DFT results

With DFT-HSE06, we obtain for GaB₂P₃ in P3m1 a conventional cell volume (6 atoms) of 85.35 Å³ and a volume per atom of 14.23 Å³.

Calculations on Bi₃In₂Sb in P6̄m2 with DFT (LDA) yield a conventional cell volume of 173.0 Å³, a number of formula units Z of 1 and a volume per atom of 28.84 Å³.

Calculations on V₄Ba₇O₁₇ in R3̄m with DFT-HSE06 yield a conventional cell volume (hexagonal axes) of 1530 Å³, a number of atoms in the cell of 84 and a volume per atom of 18.22 Å³.

With DFT-r2SCAN, we obtain for Fe₃Ge in I4/mmm a conventional cell volume of 97.52 Å³ and a number of atoms in the cell of 8.

With PET-OMat-S (machine-learned potential), we obtain for Ti2N2O in Cc a conventional cell volume (Z = 4) of 212.2 Å³.

With DFT-PBEsol, we obtain for Al₃Ni₃Ru₂Si₂ in Amm2 a conventional cell volume of 239.0 Å³ and a number of atoms in the cell of 20.

Calculations on CuRh₂MgB in P4/mmm with SCAN yield a conventional cell volume (5 atoms) of 64.42 Å³.

With r2SCAN+rVV10, we obtain for C₂₆H₃₂CaN₂O₁₄P₂ in P1̄ a conventional cell volume of 706.9 Å³ and a number of formula units Z of 1.

With GFN1-xTB (tight binding), we obtain for AlGaIn₃N₅ in R3m a conventional cell volume (hexagonal axes, 30 atoms) of 463.4 Å³.

Calculations on SrSiP₂ in C2/c with DFT-r2SCAN yield a conventional cell volume (Z = 16) of 1475 Å³ and a volume per atom of 23.04 Å³.

Calculations on Ag₃Pt₂ in R3̄m with PET-OMat-S (machine-learned potential) yield a conventional cell volume (hexagonal axes) of 248.8 Å³ and a number of formula units Z of 3.

With DFT-r2SCAN, we obtain for Ag₄Sr₄Ba₃ in Immm a conventional cell volume (22 atoms) of 869.0 Å³.

With DFT-PBEsol, we obtain for NbTaO₅ in Cm a conventional cell volume (14 atoms) of 246.8 Å³ and a volume per atom of 17.63 Å³.

Calculations on CoFeReGe in F4̄3m with MACE-MPA-0 (machine-learned potential) yield a conventional cell volume of 200.3 Å³ and a number of atoms in the cell of 16.

With DFT-PBE, we obtain for LiCaMg2 in P4/mmm a conventional cell volume of 103.3 Å³ and a number of atoms in the cell of 4.

With DFT-r2SCAN, we obtain for AlZn₃Na in P6/mmm a conventional cell volume (10 atoms) of 174.8 Å³ and a volume per atom of 17.48 Å³.

Calculations on AlZn₂SrGe in I4mm with LAK yield a conventional cell volume of 210.6 Å³ and a number of formula units Z of 2.

With DFT-PBEsol, we obtain for Al₆Au₂Pt in Immm a conventional cell volume of 319.3 Å³ and a number of formula units Z of 2.

Calculations on Mg₂BaLi₂Si₂ in R3̄m with DFT-r2SCAN yield a conventional cell volume (hexagonal axes, Z = 3) of 473.1 Å³.

With r2SCAN+rVV10, we obtain for TaF5 in C2/c a conventional cell volume (24 atoms) of 320.9 Å³.

With DFT-PBEsol, we obtain for Pd₅Sc₄Y in P4/mmm a conventional cell volume (10 atoms) of 180.7 Å³.

With r2SCAN+rVV10, we obtain for CdBiKBr₆ in P3̄1c a conventional cell volume (18 atoms) of 628.7 Å³.

With DFT-r2SCAN, we obtain for Sc₄TeS₃Se in P1̄ a conventional cell volume (Z = 2) of 389.4 Å³.

With MACE-MPA-0 (machine-learned potential), we obtain for Cu₃Ta in Pmmn a conventional cell volume (8 atoms) of 107.5 Å³.

With PET-OMAD-S (machine-learned potential), we obtain for NaLi3H4 in Pm-3m a conventional cell volume of 77.26 Å³ and a number of formula units Z of 1.

Calculations on half-Heusler PbPtHf in F4̄3m with r2SCAN+rVV10 yield a conventional cell volume (Z = 4) of 263.4 Å³.

With MACE-MPA-0+D3(BJ) (machine-learned potential), we obtain for TaBiPb₂O₆ in C2/m a conventional cell volume of 303.6 Å³ and a number of formula units Z of 2.

With r2SCAN+rVV10, we obtain for Li₂KSbS₄ in I4̄2m a conventional cell volume (Z = 2) of 374.9 Å³.

Calculations on Cu₂PtLa in R3m with DFT-r2SCAN yield a conventional cell volume (hexagonal axes, 12 atoms) of 233.6 Å³.

With PBE+D3(BJ), we obtain for GaIn₃Te₂Se₂ in P3m1 a conventional cell volume of 246.4 Å³, a number of formula units Z of 1 and a volume per atom of 30.80 Å³.

With MACE-MPA-0 (machine-learned potential), we obtain for Si₂TeO₃ in C2 a conventional cell volume (Z = 2) of 228.3 Å³ and a volume per atom of 19.03 Å³.

Calculations on FeV₃ in Pm3̄n with DFT-r2SCAN yield a conventional cell volume (8 atoms) of 98.27 Å³.